Computed values

At the r²SCAN+rVV10 with HSE06 band edges level, the Bi2Se3 (0001)/BaO2 (110) heterojunction shows a valence offset (film less substrate) of 0.0962 eV and a conduction offset (film less substrate) of -3.54 eV.